Calculated properties

We ran r2SCAN+D3(BJ)-ATM on Sr6Ag3Al2Sn [C2] and found that its unit cell volume is 781.2 Å³ and its number of formula units Z is 2.
When rhombohedral Li₂AgIn₂ [R3m] is calculated with DFT (r2SCAN), the volume of the unit cell (hexagonal axes, 15 atoms) is 285.3 Å³ and the volume per atom is 19.02 Å³.
We ran DFT-PBEsol on kesterite Ag₂ZnSiS₄ and found that its volume of the conventional unit cell (Z = 2) is 322.5 Å³.
We ran DFT (r2SCAN) on orthorhombic Sc₂CoAs [Amm2] and found that its conventional cell volume is 138.5 Å³ and its number of atoms in the cell is 8.